We ran r²SCAN+rVV10 on BaPtGa3 in Cmcm and found that its total magnetic moment per atom is 0.00 μB/atom.
We ran r²SCAN on Ba₅InIr₄O₁₈ in No. 1 (remark: the magnetic order is undecided) and found that its total magnetic moment per atom is 0.04 μB/atom.
When CeNiB₄ in No. 139 is calculated with r²SCAN, the total magnetic moment per atom is 0.00 μB/atom.
When Y₂CoIr₃ in No. 166 is calculated with r²SCAN, the total magnetic moment per atom is 0.00 μB/atom.
We ran r²SCAN on TiMoP₂ in No. 44 and found that its total magnetic moment per atom is 0.00 μB/atom.
We ran r²SCAN on Ca2Fe2Ge2N in C2/m and found that its total magnetic moment per atom is 0.00 μB/atom.
We ran r²SCAN on La3Nb2Ge2 in P4/nmm (remark: the magnetic order is undecided) and found that its total magnetic moment per atom is 0.06 μB/atom.
We ran r²SCANh on magnetoplumbite-type SrFe₁₂O₁₉ (remark: the magnetic order is undecided) and found that its total magnetic moment per atom is 0.62 μB/atom. In the lab, it shows a saturation moment per atom of 0.625 μB (0 K, derived from saturation polarization).
When Pb₂CuO₂BrCl in No. 8 is calculated with r²SCAN+rVV10, the total magnetic moment per atom is 0.00 μB/atom.
When β-O (+2% biaxial strain in the (0001) plane, other dimensions held) is calculated with HSEsol, the total magnetic moment per atom is 1.00 μB/atom.
When KMn₅Se₈ in No. 12 is calculated with r²SCAN, the total magnetic moment per atom is 1.43 μB/atom.
We ran r²SCAN on Be₅Fe in No. 216 (spins alternating (001) planes) and found that its total magnetic moment per atom is 0.00 μB/atom.
When Pd2Br6Cl in C2/c is calculated with r²SCAN+rVV10, the total magnetic moment per atom is 0.00 μB/atom.
We ran r²SCANh on YTiTaO₆ in No. 149 and found that its total magnetic moment per atom is 0.00 μB/atom.
When Fe3Pt in Immm is calculated with r²SCAN, the total magnetic moment per atom is 2.29 μB/atom. In the lab, Fe3Pt (Cu3Au (L1_2) type, ordered, Pm-3m) shows a saturation moment per atom of 2.2 μB (extrapolated to 0 K, magnetization).
When LuUO4 in R-3m is calculated with r²SCAN+U, the total magnetic moment per atom is 0.00 μB/atom.
We ran HSE on Ba₂GdNbO₆ in No. 87 and found that its total magnetic moment per atom is 0.70 μB/atom.
We ran r²SCAN+U on In₂AlVO₆ in No. 146 and found that its total magnetic moment per atom is 0.00 μB/atom.
When Cu₃Ag₂ in No. 129 is calculated with r²SCAN, the total magnetic moment per atom is 0.00 μB/atom.
We ran r²SCAN+U+rVV10 on Cs₂CrCl₄ in No. 139 and found that its total magnetic moment per atom is 0.57 μB/atom.
When MnGe₄SSe₄ in No. 160 is calculated with HSE (remark: not the ground state), the total magnetic moment per atom is 0.50 μB/atom.
When Fe₉Ir₃B₄ in No. 6 is calculated with r²SCAN, the total magnetic moment per atom is 1.52 μB/atom.
We ran r²SCAN+rVV10 on CrRhTe₄ in No. 10 and found that its total magnetic moment per atom is 0.00 μB/atom.
When CuBO2 in I-42d is calculated with HSE, the total magnetic moment per atom is 0.00 μB/atom.